Crystal; Space group; Theory; Result
Ba7SrPd2Au6; Fmm2; r²SCAN; volume of the unit cell (64 atoms) 2077 Å³
Be3InPAs2; P-6m2; PET-OMat-S (machine-learned potential); volume of the unit cell (Z = 1) 120.6 Å³